Computed values

NpTl3Sb3S8 (R-3m, rhombohedral); r2SCAN+rVV10; distance to the next valence band of its spin 0.08 eV
PtMnSrO6 (P312, trigonal), T = 600 K; r2SCAN meta-GGA; median speed (heat carriers along the worst direction) 1.6 km/s; median lifetime (heat carriers along the worst direction) 5.4 ps
amorphous Ge2As3Se5, holes trapped by the film itself; HSE06 hybrid DFT (remark: this method missed its lab check; a learned potential made the glass); standard deviation over sites of the vertical level above valence band (charge +1 to 0) 0.32 eV
Y2Ir5B4 (Fmmm), (111) surface, ending in half a plane of Ir over Y; r2SCAN meta-GGA; tensile surface stress averaged over directions 1.6 N/m
PbSnSi (P3m1, trigonal); DFT (PBEsol); lowest optical phonon at the zone centre (negative if imaginary) 23.13 cm⁻¹
AgRb4F5 (I4, tetragonal); r2SCAN+SOC; valence spin splitting 1 meV; conduction spin splitting 0.00 meV
Al2Au2Mg2Sr (R-3m, rhombohedral); DFT (PBEsol); volume 22.0 Å³ per atom
In5Bi3S12 (C2/m, monoclinic); r2SCAN shifted to the HSE06 gap; refractive index at 589 nm (at 37° from c) 3.25; refractive index at 589 nm (along b) 3.32; refractive index at 589 nm (at 37° from a) 3.37
TaRuGa (P-62m); r2SCAN meta-GGA; bulk modulus 223 GPa
K2RbCsOCl2 (I4mm, tetragonal); r2SCAN+rVV10; quadrupole coupling size (Rb) 31.9 MHz; highest NQR line (Rb) 15.9 MHz; field gradient Vzz (K) -9.51 ×10²¹ V/m²; field gradient's asymmetry (K) 0.16; quadrupole coupling size (K) 13.9 MHz; highest NQR line (K) 6.96 MHz
copper indium sulfide (101) covered by YCuS2(100); r2SCAN+rVV10 with HSE06 band edges; valence offset (film less substrate) -0.511 eV; conduction offset (film less substrate) 0.952 eV
PdTl2Cl6 (Fm-3m, cubic), T = 300 K; r2SCAN+rVV10; lattice thermal conductivity 0.51 W/(m K); isotopically pure lattice thermal conductivity 0.52 W/(m K); lattice thermal conductivity in 100 nm grains 0.42 W/(m K); lattice thermal diffusivity 0.33 mm²/s; isochoric heat capacity 1.56 MJ/(m³ K); heat capacity weighted anharmonic linewidth percent of frequency 5.6
PZT 50/50 (P4mm, tetragonal); HSE06 hybrid DFT; theoretical least direct gap 3.97 eV; theoretical band gap with spin-orbit coupling 3.19 eV; density 7.81 g/cm³; energy above competing phases 29 meV/atom
Pb6SSe4Te (P3m1, trigonal); r2SCAN meta-GGA (remark: doubtful); electron effective mass 0.17 electron masses
CsNaCeF6 (P-31c); r2SCAN+SOC; valence spin splitting 0.00 meV; valence spin splitting coefficient α 0.00 eV Å; conduction spin splitting 0.00 meV; conduction spin splitting coefficient α 0.00 eV Å
CuSiAsS (R3m), electrons; r2SCAN+SOC (remark: The undoped crystal's own electrons and holes change the coefficient by 10 μV/K or more up to 10¹⁹ per cm³ at 600 K and up to 10¹⁹ at 900 K, and the second set's often at heavier doping and lower temperature too. Those values hang on the gap, and on giving electrons and holes the same relaxation time. r2SCAN usually makes a gap too narrow. HSE06 gives these bands a gap of 0.99 eV); Seebeck coefficient at 300 K (doping 1e+18 per cm³) -481 μV/K; Seebeck coefficient at 300 K (doping 1e+19 per cm³) -286 μV/K; Seebeck coefficient at 300 K (doping 1e+20 per cm³) -118 μV/K; Seebeck coefficient at 300 K (doping 1e+21 per cm³) -44 μV/K
defect chalcopyrite cadmium aluminum selenide (I-4, tetragonal); r2SCAN+rVV10; electron density of states mass 0.22 m_e; effective density of conduction states at 300 K 2.6e+18 per cm³; distance to the next conduction band 0.75 eV; hole mass 1.6 m_e; hole density of states mass 8.2 m_e; effective density of valence states at 300 K 5.9e+20 per cm³
Y2Pd6Sn (P-3m1); r2SCAN meta-GGA; states at Fermi level with spin-orbit coupling 0.42 per eV per atom
Al3GaP4 (P-43m, cubic), aluminum diffusion via vacancies, ion charge: 3, path: the easiest; HSE06 on a learned potential's paths; migration barrier 1.81 eV
AlPdLiF6 (P-31c, trigonal), T = 300 K; r2SCAN meta-GGA; cubic forces at classical thermal displacements percent of harmonic 18; four phonon percent of heat carrying phonons scattering 6; tunnelling percent of conductivity 7
AlZr2Si (Pmmn, orthorhombic); r2SCAN meta-GGA; mean Bader charge (Zr) 1.23 e; mean Bader charge (Al) -0.12 e; mean Bader charge (Si) -2.35 e
9R-barium metasilicate, biaxial ε_∥ = -0.75%, (0001) plane; TM; hole mass (harmonic mean over directions) 1.916 m_e
BeZnGe2N4 (I-4, tetragonal), aluminum substituting for beryllium, reservoirs: phases into which the host would decompose; r2SCAN with HSE06 band edges; formation energy with Fermi level in mid gap 0.13 eV
TaFeMn2O6 (R3, rhombohedral), temperature: 300; Boltzmann equation in r2SCAN; mean width of the phonons, as a share of their frequency, in r2SCAN at 300 K 2.8 %; share of the lattice thermal conductivity that is tunnelling between modes at 300 K by the Boltzmann equation in r2SCAN 7.06 %